Computed values

Formula; Space group; Theory; Result
TaCu5 intermetallic; P-62m; PET-OMat-S (machine-learned potential); conventional cell volume (Z = 1) 77.41 Å³
As2 In7 Sb5; R3m; HSE06; "conventional cell volume (hexagonal axes) 1393 Å³; number of formula units Z 3"
Hf2Nb3MoN6; Amm2; HSE06; "conventional cell volume 256.5 Å³; number of atoms in the cell 24"
Rh3Ni3Cu intermetallic; Cm; PBEsol; conventional cell volume (Z = 2) 168.5 Å³
MnRhPt3 intermetallic; Cmcm; r²SCAN; "conventional cell volume 294.8 Å³; number of atoms in the cell 20"
As1 K4 Na2 P1; P-6m2; WC; "conventional cell volume 247.2 Å³; number of formula units Z 1"
IrNi6Cu5; Immm; PET-OMat-S (machine-learned potential); "conventional cell volume 275.7 Å³; number of formula units Z 2; volume per atom 11.49 Å³"
NiCu2Zn3; P-3m1; r²SCAN; "conventional cell volume 145.7 Å³; number of atoms in the cell 12"